Crystal; Space group; Functional; Cell volume V [Å³]; Number of formula units Z
AgCu₃Mg₄Sb₄; No. 215; LDA; 234.2; 1